Simulation summary

Mg incorporated on the Y sublattice (Mg_Y) in orthorhombic perovskite yttrium scandate was studied in HSE, where its transition level above valence band (+1/-1) equals 0.80 eV and its transition level below conduction band (+1/-1) equals 5.53 eV. cubic Sc4NiPt3Cu4Sn4 (space group P-43m) (biaxially strained by +3% in the (001) plane) was studied in r²SCAN, where its volume equals 17 Å³/atom.